Simulation summary

MgGa₂SiN₄ [I4̄2m]
functional: r²SCAN
mean static permittivity: 9.0
mean polar phonon: 97 meV
mean phonon: 59 meV

wurtzite-derived Mg₂PN₃
functional: r²SCAN
mean static permittivity: 9.2
mean polar phonon: 93 meV
mean phonon: 63 meV